First-principles data

Calculations on Fe₄Pt₅ (I4/mmm) with PBEsol yield a min. optical phonon freq. at Γ (imag. as negative) of 73.75 cm-1.